DFT results

We ran r2SCAN+rVV10 on YTe (yttrium monotelluride) (P-6m2) and found that its permittivity at 633 nm (ε1) is 7.8 and its permittivity at 633 nm (ε2) is 7.8.

When Ba2(CN2)F2 (Cmce) is calculated with DFT-HSE06, the calculated band gap is 4.70 eV.

When holes in AgSb(PO4)2 (P-3) is calculated with r2SCAN + SOC, the Seebeck coefficient at 600 K (doping 1e+18 per cm³) is 765 μV/K, the Seebeck coefficient at 600 K (doping 1e+19 per cm³) is 566 μV/K, the Seebeck coefficient at 600 K (doping 1e+20 per cm³) is 369 μV/K and the Seebeck coefficient at 600 K (doping 1e+21 per cm³) is 184 μV/K.

When NaLi2TaO4 (I-42m) is calculated with DFT-r2SCAN, the r2SCAN gap without the coupling is 5.55 eV.